DFT results

Ga3SiCN3 (Pm), Zn at the Ga position | the study of a defect (r²SCAN, against HSE06's band edges) | dopant's formation energy in mid-gap 1.20 eV